WPd12In3 (P4/mmm, tetragonal) was studied in DFT (r2SCAN), where its real dielectric function ε1(633 nm) equals -10 and its imaginary part of the relative permittivity at 633 nm equals 28.
Within DFT (r2SCAN), ScFePd6 (Fm-3m, cubic) is found to have a real dielectric function ε1(633 nm) of 5.1 and an imaginary part of the relative permittivity at 633 nm of 27.